crystal; symmetry; system; method; remark; result
Al3LaSrO7; #35; -; DFT (r2SCAN); -; "crystal density 4.27 g/cm³; formation energy ΔEcp relative to the most competing phases 2 meV atom⁻¹; cohesive energy Ec 6.48 eV/atom"
ordered Hf0.5Zr0.5O2; #7; Al_{Zr} center, compositionally ordered alloy; hybrid DFT (HSE06); "the host may rearrange around Al_Zr(+1); shallow levels aren't counted"; upper limit of the stable charge-state range 1 e
Ga6PdRu5; #71; (001) surface, slab thickness = 19.1 Å; r²SCAN+rVV10+SOC; -; calculated band gap 0.0 eV
pyroxene MnSrGe2O6; -; -; r²SCAN+U; -; "single-crystal elastic constant C44 49.4 GPa; single-crystal elastic constant C55 44.8 GPa; single-crystal elastic constant C66 57.2 GPa; single-crystal elastic constant C15 10.3 GPa; single-crystal elastic constant C25 5.5 GPa; single-crystal elastic constant C35 10.9 GPa"
Pt5ScSi; #123; -; PBEsol + SOC; -; "ρ (I ∥ a) at 300 K 12 uOhm cm; ρ (I ∥ c) at 300 K 22 uOhm cm"
C32H22F10N2O6; #2; Va_{F} center, 2i site at (0.4, 0.01, 0.69); r²SCAN+rVV10 with HSE06 band edges; -; "number of unpaired electrons in the +1 charge state 0.00; number of unpaired electrons in the 0 charge state 1; number of unpaired electrons in the -1 charge state 0.00"
AlZn5Ti2; #55; -; DFT (r2SCAN); -; "shear modulus 70.6 GPa; modulus of elasticity in tension 176 GPa; Poisson ratio 0.24; crystal density 6.37 g/cm³; bulk modulus B 115 GPa; Ranganathan–Ostoja-Starzewski anisotropy index 0.46"
MgTe (magnesium telluride); #166; at a temperature of 600 K; r²SCAN+rVV10; -; "median phonon group velocity (heat-carrying modes, minimum-κ direction) 0.89 km/s; median lifetime of phonons carrying heat along the worst-conducting direction 22 ps"
HgCd3Te4; P-43m; -; r²SCAN and r²SCAN+rVV10; -; "highest linear electro-optical (Pockels) coefficient 10.8 pm/V; (n³r)_max 282 pm/V; maximum n³r/ε with ε along the applied field 21.3 pm/V; n 2.961"
Cu3Au-type Pt3Sc; -; -; DFT (r2SCAN); -; "plasma frequency ωp 4.93 eV; Fermi velocity vF (rms) 4.44 ×10⁵ m/s; ρ0 × λ 10.2 ×10⁻¹⁶ Ω m²"
CuAgSr2S2F2; #115; -; DFT (r2SCAN); -; "no 2.266; n (E ∥ c) 1.993"
Ga3CuLa4; #123; -; DFT (r2SCAN); -; electronic DOS at the Fermi energy 0.68 per eV per atom
AlLaBaSe4; #11; -; r²SCAN+rVV10; elastically unstable; "single-crystal elastic constant C11 76.4 GPa; single-crystal elastic constant C12 21.3 GPa; single-crystal elastic constant C13 28.2 GPa; single-crystal elastic constant C22 69.5 GPa; single-crystal elastic constant C23 17.3 GPa; single-crystal elastic constant C33 85.9 GPa"
Ga6In7Cu14TlO28; #147; -; r²SCANh; -; "calculated fundamental gap including spin–orbit effects 1.43 eV; crystal density 6.58 g/cm³; formation energy ΔEcp relative to the most competing phases 67 meV atom⁻¹"
Zn4KP3; #166; P_{Zn} center, on the 6c site with fractional coordinates (0, 0, 0.41); r²SCAN with HSE06 band edges; further charges may be stable; "no-phonon line energy for electron trapping by the defect in charge state +3 0.93 eV; lattice relaxation energy for electron capture by the +3 charge state 0.37 eV; average phonon energy for electron capture in charge state +3 24 meV; lower-bound Huang-Rhys factor for capture of an electron by the defect with charge +3 15.6; classical electron capture barrier for charge state +3 0.21 eV; emission maximum assuming radiative electron capture by a center of charge +3 0.56 eV"
WNbTa; #42; -; DFT (r2SCAN); -; mean atomic volume 17 Å^3/atom
Bi3In3Zr10; #189; neutral N_{i} center, 32-atom supercell; optPBE-vdW; -; N(E) within ~0.4 eV of EF 0.718 states/eV per atom
scheelite hafnium germanate; -; Al_{Ge} center; r²SCAN with HSE06 band edges; -; "no-phonon line energy for electron trapping by the defect in charge state 0 5.05 eV; lattice relaxation energy for electron capture by the 0 charge state 1.22 eV; average phonon energy for electron capture in charge state 0 55 meV; lower-bound Huang-Rhys factor for capture of an electron by the defect with charge 0 22.0; classical electron capture barrier for charge state 0 3.01 eV; emission maximum assuming radiative electron capture by a center of charge 0 3.83 eV"
HfS2; Fd-3m; F on S's site; hybrid DFT (HSE06); -; "ε(0/+) − Ev 1.43 eV; donor ionization energy (0/+) 0.00 eV"
Sr2Ag3InGa4; P-4m2; -; DFT (r2SCAN); -; "mean Sr Bader volume 19.8 Å^3; mean Ag Bader volume 24.6 Å^3; mean In Bader volume 24.7 Å^3; mean Ga Bader volume 21.4 Å^3"
AgCrP2O8; #2; at a temperature of 300 K; r²SCAN+U; -; "κ-weighted median phonon group velocity for transport along the most conductive direction 2.5 km/s; median lifetime of phonons carrying heat along the best-conducting direction 10 ps"
RbAlO2 (rubidium aluminate); #227; -; DFT (r2SCAN); "has imaginary modes; without LO-TO splitting"; ω_max(Γ) 953 cm⁻¹
GaInAg2Te4; #121; holes; r²SCAN + SOC; The undoped crystal's own electrons and holes change the coefficient by 10 μV/K or more up to 10¹⁸ per cm³ at 300 K, up to 10¹⁹ at 600 K and up to 10²⁰ at 900 K, and the second set's often at heavier doping and lower temperature too. Those values, of which some even have their sign reversed, hang on the gap, and on giving electrons and holes the same relaxation time. r2SCAN usually makes a gap too narrow. HSE06 gives these bands a gap of 0.43 eV; "peak thermoelectric power factor per relaxation time at 300 K 5.5 ×10¹⁰ W/(m K² s); peak thermoelectric power factor per relaxation time at 600 K 22 ×10¹⁰ W/(m K² s); peak thermoelectric power factor per relaxation time at 900 K 41 ×10¹⁰ W/(m K² s)"
CeK2Te3O12; #166; -; DFT (r2SCAN); -; "EFG tensor eigenvalue Vzz for Te -19.9 ×10²¹ V/m²; quadrupole asymmetry parameter for tellurium 0.25"